DFT results

Within DFT (PBEsol), a neutral S-site vacancy (V_S) (site 5 of 7) in Cd8S7Se (P3m1) (48-atom supercell, referenced to the pure elements) (remark: doubtful: two programs disagree under PBEsol) is found to have a defect formation energy of 2.69 eV. Within r2SCAN meta-GGA, a neutral P-site vacancy (V_P) (site 2 of 2) in GaAl5N4P2 (Cm) (24-atom supercell, referenced to the pure elements) is found to have a defect formation energy of 2.83 eV. Within r2SCAN meta-GGA, a neutral Rh-site vacancy (V_Rh) in Rh2Al5 (P63/mmc) (Wyckoff position 2c at (1/3, 2/3, 0.25), Rh-rich limit) is found to have a defect formation energy of 3.02 eV. Within r2SCAN+rVV10, a neutral Te vacancy in Y4OsTe (Pnma) (Te-rich) is found to have a defect formation energy of 4.41 eV.